| compound | space group | case | method | remark | result |
|---|---|---|---|---|---|
| SrAu5 | P6/mmm | - | r²SCAN | metallic, and in good metals electrons carry most of the heat | electronic thermal conductivity by Wiedemann Franz at 300 K 47 W/(m K); bulk over shear modulus 4.04; longitudinal sound speed 3.14 km/s; transverse sound speed 1.36 km/s; mean sound speed 1.53 km/s; Debye temperature 165 K; minimum lattice thermal conductivity 0.42 W/(m K) |
| manganese tetraboride (MnB4) | Pnnm | at 300 kelvin | r²SCAN | metallic, and in good metals electrons carry most of the heat; the lattice part leaves out scattering by electrons, so may be too high | electronic thermal conductivity by Wiedemann Franz at 300 K (PBEsol) 20 W/(m K); lattice thermal conductivity (a) 60 W/(m K); lattice thermal conductivity (b) 82 W/(m K); lattice thermal conductivity (c) 65 W/(m K) |
| HfRh2Ir | P4/mmm | - | r²SCAN | metallic, and in good metals electrons carry most of the heat | electronic thermal conductivity by Wiedemann Franz at 300 K 72 W/(m K); bulk over shear modulus 1.85; longitudinal sound speed 5.31 km/s; transverse sound speed 2.97 km/s; mean sound speed 3.31 km/s; Debye temperature 398 K; minimum lattice thermal conductivity 1.0 W/(m K) |